Simulation summary

1. TaNbN2 (space group P-6m2): WC unit cell volume 42.99 Å³, number of formula units Z 1, volume per atom 10.75 Å³
2. Mg2Zn6SeSTe6 (space group Cm): r2SCAN meta-GGA unit cell volume (32 atoms) 882.5 Å³, volume per atom 27.58 Å³
3. bcc Li: r2SCAN0 unit cell volume (2 atoms) 42.42 Å³
4. cubic BAs (space group F$\bar{4}$3m, cubic): revPBE+D3 unit cell volume 106.6 Å³, number of atoms in the cell 8
5. ZrBaF$_{6}$ (space group Cmme, orthorhombic): r2SCAN meta-GGA unit cell volume (Z = 4) 480.0 Å³
6. Y2Mn3P4 (space group Cmc21): r2SCAN+rVV10 unit cell volume (36 atoms) 718.2 Å³
7. rhombohedral TiBaO$_{3}$ (space group R3m, rhombohedral): r2SCANh unit cell volume (hexagonal axes, Z = 3) 193.8 Å³
8. SnGe3S4 (space group Pmmm): DFT (PBEsol) unit cell volume (8 atoms) 161.2 Å³, volume per atom 20.15 Å³